Simulation summary

Compound; Symmetry; Theory; Unit cell volume (Z = 4) [Å³]
MnP-type PdGe; Pnma; MACE-MPA-0 (machine-learned potential); 131.8